{"compound": "CrO6PtSb", "space_group": "P4_2nm, tetragonal", "method": "r2SCAN+U", "calculated Kane parameter Ep for the transition across the lowest direct bandgap [eV]": 0.00, "calculated offset of the absorption edge above Eg [eV]": 0.56, "birefringence Δn at 589 nm": 0.237, "index of refraction n for 589 nm light": 2.68}